Calculated properties

Compound; Space group; experiment; Functional; Result
HfPtZn; Cmcm; -; r2SCAN; "convex hull distance ΔE_hull 0.0 meV atom⁻¹; cohesive energy 5.41 eV per atom; electronic density of states at the Fermi level N(E_F) 0.39 per eV per atom; unrenormalised electronic heat capacity coefficient 2.79 mJ/(mol K²); ρ 14.27 g cm⁻³; formation energy per atom including spin-orbit coupling -0.907 eV per atom"
Sr2Rh4InBi3; P-4m2; -; r2SCAN; "convex hull distance ΔE_hull 48 meV atom⁻¹; cohesive energy 3.96 eV per atom; electronic density of states at the Fermi level N(E_F) 0.65 per eV per atom; unrenormalised electronic heat capacity coefficient 15.3 mJ/(mol K²); ρ 9.39 g cm⁻³; formation energy per atom including spin-orbit coupling -0.461 eV per atom"
Y2Sc2Ge2C; I4/mmm, #139; -; r2SCAN; "convex hull distance ΔE_hull 0.0 meV atom⁻¹; cohesive energy 5.53 eV per atom; electronic density of states at the Fermi level N(E_F) 0.06 per eV per atom; unrenormalised electronic heat capacity coefficient 0.91 mJ/(mol K²); ρ 4.86 g cm⁻³"
FeNi2; C2/m, #12; FeNi2 (awaruite, Pm-3m): density = 8.1 g/cm³ (natural mineral, specific gravity, minor Co, S and SiO2); r2SCAN; "convex hull distance ΔE_hull 23 meV atom⁻¹; cohesive energy 4.76 eV per atom; electronic density of states at the Fermi level N(E_F) 0.63 per eV per atom; unrenormalised electronic heat capacity coefficient 4.44 mJ/(mol K²); ρ 8.71 g cm⁻³"
Mn3Fe; Pmmm, #47; -; r2SCAN; "convex hull distance ΔE_hull 40 meV atom⁻¹; cohesive energy 3.55 eV per atom; electronic density of states at the Fermi level N(E_F) 0.66 per eV per atom; unrenormalised electronic heat capacity coefficient 6.20 mJ/(mol K²); ρ 6.92 g cm⁻³"
CoSn4; P3_121, #152; -; r2SCAN; "convex hull distance ΔE_hull 105 meV atom⁻¹; cohesive energy 3.45 eV per atom; electronic density of states at the Fermi level N(E_F) 0.34 per eV per atom; unrenormalised electronic heat capacity coefficient 4.05 mJ/(mol K²); ρ 7.97 g cm⁻³; formation energy per atom including spin-orbit coupling 0.108 eV per atom"
Hf4GaSnN2; P-6m2, #187; -; r2SCAN; "convex hull distance ΔE_hull 77 meV atom⁻¹; cohesive energy 6.29 eV per atom; electronic density of states at the Fermi level N(E_F) 0.36 per eV per atom; unrenormalised electronic heat capacity coefficient 6.80 mJ/(mol K²); ρ 12.09 g cm⁻³; formation energy per atom including spin-orbit coupling -1.147 eV per atom"
LaMg2Al10; Fmmm, #69; -; r2SCAN; "convex hull distance ΔE_hull 77 meV atom⁻¹; cohesive energy 3.41 eV per atom; electronic density of states at the Fermi level N(E_F) 0.44 per eV per atom; unrenormalised electronic heat capacity coefficient 13.5 mJ/(mol K²); ρ 3.12 g cm⁻³"